Calculated properties

We ran r2SCAN+U+rVV10 on MnN2F4 [C2/m] and found that its unit-cell volume (14 atoms) is 196.3 Å³.

We ran r2SCAN meta-GGA on Ta$_8$WRe$_3$Au$_{12}$ [No. 123] and found that its unit cell volume is 409.2 Å³ and its number of atoms in the cell is 24.

We ran r2SCAN meta-GGA on CaLaAgF6 [P3] and found that its cell volume (9 atoms) is 123.7 Å³ and its volume per atom is 13.74 Å³.

We ran DFT (PBE) on paraelectric LiNbO3 [R-3c] and found that its unit-cell volume (hexagonal axes, 30 atoms) is 326.0 Å³.